EuSiSe3 (space group P21) / r2SCAN+rVV10 / unit cell volume 278.5 Å³ / number of atoms in the cell 10
Mg2CdO3 (space group Cm, #8) / PBE / unit cell volume (Z = 4) 327.5 Å³